DFT results

the Cu (001)/MoSi2 (110) interface was studied in r²SCAN+rVV10, where its work of separation equals 3.24 J/m², its work of adhesion (at most twice the metal's surface energy) equals 3.24 J/m², its contact angle equals 53 degrees and its spacing equals 2.00 Å. Within r²SCAN+rVV10, Fd-3m La2Zr2O7(110) on F-43m CdSe(110) is found to have a work of separation of 0.46 J/m², a shortest distance across of 2.17 Å and an interface dipole of -1.00 eV. tetragonal Cu2HgSiTe4 (001)/cubic PtAs2 (100) was studied in r²SCAN+rVV10, where its work of separation equals 0.943 J/m², its shortest distance across equals 2.33 Å and its interface dipole equals -1.03 eV. Within r²SCAN+rVV10, hexagonal MgMoN2 (10-10)/orthorhombic Ag2SO4 (001), fit 2 is found to have a work of separation of 1.57 J/m², a shortest distance across of 2.04 Å and an interface dipole of -0.831 eV. Within r²SCAN+rVV10, hexagonal NbN (10-10)/orthorhombic KNbO3 (100) (remark: this method failed a lab check: work of separation) is found to have a work of separation of 0.761 J/m². orthorhombic Ca2Si (001)/rhombohedral Al2O3 (01-12) was studied in r²SCAN+rVV10, where its work of separation equals 1.14 J/m², its shortest distance across equals 2.33 Å and its interface dipole equals -0.381 eV. cubic MgS (100)/orthorhombic Ca3GeO (121) was studied in r²SCAN+rVV10, where its work of separation equals 0.620 J/m², its shortest distance across equals 2.65 Å and its interface dipole equals 0.486 eV. rhombohedral CaPtF6 (11-20)/cubic PbS (100) was studied in r²SCAN+rVV10, where its work of separation equals 0.384 J/m², its shortest distance across equals 2.70 Å and its interface dipole equals 1.28 eV.